Computed values

Formula & Space group & Case & Theory & Result \\
\hline
Ga₁₁Sr₄Si₁₂ & Pm3̄n, cubic & element: Sr & a learned potential, harmonic, at constant volume, without any electrons' part, on a structure that the potential relaxed and DFT didn't & constant-volume heat capacity C_V at 298 K (MLIP, harmonic approximation) 616 J/(mol K) \\
V₃Se₂S₂ & C2/m, monoclinic & - & r²SCAN & formation energy relative to the convex hull 0.0 meV per atom; E_coh per atom 4.75 eV per atom; N(E_F) 0.06 per eV per atom; bare Sommerfeld coefficient 0.98 mJ/(mol K²); mass per unit volume 4.89 g/cm^3 \\